Calculated properties

We ran DFT-r2SCAN on SnSrTeO6 (P312) and found that its Sr-projected mean phonon frequency is 127 cm-1, its Sn-projected mean phonon frequency is 212 cm-1, its Te-projected mean phonon frequency is 257 cm-1 and its O-projected mean phonon frequency is 461 cm-1.

We ran r2SCAN+rVV10 on Ba2LaMnSe5 (barium lanthanum manganese selenide) (Cmc21) and found that its centroid of the phonon DOS is 114 cm-1, its equivalent Debye temperature for the first phonon frequency moment is 219 K, its width of the widest forbidden frequency range between phonon bands is 31 cm-1, its zero-point energy (ZPE) is 21.2 meV/atom and its c_V(298 K) is 0.252 J/(g K).

When BiAlB2O6 (C2) is calculated with DFT-r2SCAN, the Bi-projected mean phonon frequency is 108 cm-1, the Al-projected mean phonon frequency is 485 cm-1, the B-projected mean phonon frequency is 903 cm-1 and the O-projected mean phonon frequency is 502 cm-1.

When BaAl2P4O14 (P-1) is calculated with DFT-r2SCAN, the Ba-projected mean phonon frequency is 92 cm-1, the Al-projected mean phonon frequency is 413 cm-1, the P-projected mean phonon frequency is 661 cm-1 and the O-projected mean phonon frequency is 549 cm-1.

We ran DFT-r2SCAN on Sb2P3O12 (R-3) and found that its Sb-projected mean phonon frequency is 208 cm-1, its P-projected mean phonon frequency is 639 cm-1 and its O-projected mean phonon frequency is 498 cm-1.

When KYW (KYW2O8) (C2/c) is calculated with DFT-r2SCAN, the K-projected mean phonon frequency is 124 cm-1, the Y-projected mean phonon frequency is 184 cm-1, the W-projected mean phonon frequency is 202 cm-1 and the O-projected mean phonon frequency is 465 cm-1.

When LuWO4Cl (P-1) is calculated with DFT-r2SCAN, the Lu-projected mean phonon frequency is 125 cm-1, the W-projected mean phonon frequency is 206 cm-1, the O-projected mean phonon frequency is 459 cm-1 and the Cl-projected mean phonon frequency is 170 cm-1.

We ran r2SCAN+rVV10 on ordered AgGaTe0.5Se1.5 (C2) and found that its Ag-projected mean phonon frequency is 75 cm-1, its Ga-projected mean phonon frequency is 171 cm-1, its Te-projected mean phonon frequency is 117 cm-1 and its Se-projected mean phonon frequency is 153 cm-1.

We ran r2SCAN+rVV10 on RbBi2Br7 (P-1) and found that its Rb-projected mean phonon frequency is 43 cm-1, its Bi-projected mean phonon frequency is 83 cm-1 and its Br-projected mean phonon frequency is 90 cm-1.

We ran DFT-r2SCAN on CdZn2S3 (cadmium zinc sulfide) (Cc) and found that its Cd-projected mean phonon frequency is 102 cm-1, its Zn-projected mean phonon frequency is 147 cm-1 and its S-projected mean phonon frequency is 267 cm-1.

We ran r2SCAN+rVV10 on RhF4 (P21/c) and found that its centroid of the phonon DOS is 323 cm-1, its equivalent Debye temperature for the first phonon frequency moment is 620 K, its width of the widest forbidden frequency range between phonon bands is 33 cm-1, its zero-point energy (ZPE) is 60.2 meV/atom and its c_V(298 K) is 0.554 J/(g K).

When Cs2NaScP2 (cesium sodium scandium phosphide) (Ibam) is calculated with r2SCAN+rVV10, the Cs-projected mean phonon frequency is 57 cm-1, the Na-projected mean phonon frequency is 166 cm-1, the Sc-projected mean phonon frequency is 221 cm-1 and the P-projected mean phonon frequency is 208 cm-1.